[r²SCAN] CuRh4Zn5 in #83: net magnetic moment = 0.00 μB/formula unit
[PBEsol] PtTh in #63: net magnetic moment = 0.00 μB/formula unit
[HSE06] Ca2CoO6Os in #87 (remark: doubtful; another spin order may be lower): net magnetic moment = 0.88 μB/formula unit
[r²SCAN] AcAlGe in #187: net magnetic moment = 0.00 μB/formula unit
[LDA] FeNi2 in #65: net magnetic moment = 4.13 μB/formula unit
[r²SCAN] stannite-type CuInMn2Se4 in #121: net magnetic moment = 0.00 μB/formula unit
[HSE06] KLiO4S in #82: net magnetic moment = 0.00 μB/formula unit
[r²SCAN] B2 YZn in #221: net magnetic moment = 0.00 μB/formula unit